DFT results

## monoclinic Ba4AsTe2Cl [P2/m]
r2SCAN+rVV10 results
energy above the ground-state hull: 32 meV/atom
atomisation energy per atom: 4.33 eV per atom
ρ_calc: 4.82 g/cc
heat of formation with spin-orbit effects included: -2.039 eV per atom